Task: estimate the HSE result for a Si-on-O antisite (Si_O) in melt-quenched amorphous Si0.4N0.4O0.2 (remark: this method missed its lab check in oxides; a learned potential made the glass; often inside a band).
Answer: standard deviation over sites of the vertical level above valence band (charge 0 to -1) 0.52 eV

Task: estimate the HSE result for Eu on Al's site in amorphous Al2O3 (remark: this method missed its lab check; a learned potential made the glass).
Answer: standard deviation over sites of the vertical level above valence band (charge 0 to -1) 0.26 eV and standard deviation over sites of the vertical level above valence band (charge -1 to 0) 0.21 eV

Q: What does HSE give for Sb substituting for Si (Sb_Si) in melt-quenched amorphous Si0.3636N0.1818O0.4545 (remark: this method missed its lab check in oxides; a learned potential made the glass; HSE06 spreads holes too much in silica; only 3 of 6 sites gave a value)?
A: The standard deviation over sites of the vertical level above valence band (charge -1 to 0) is 0.25 eV.

Task: estimate the HSE result for interstitial Ni in amorphous ZrO2 (remark: this method missed its lab check; a learned potential made the glass; only 3 of 6 sites gave a value; often inside a band).
Answer: standard deviation over sites of the vertical level above valence band (charge +2 to +3) 0.16 eV

Q: What does HSE give for Li on Si's site in amorphous Si3N4 (remark: this method missed its lab check in oxides; a learned potential made the glass)?
A: The standard deviation over sites of the vertical level above valence band (charge -2 to -3) is 0.49 eV and the standard deviation over sites of the vertical level above valence band (charge -3 to -2) is 0.85 eV.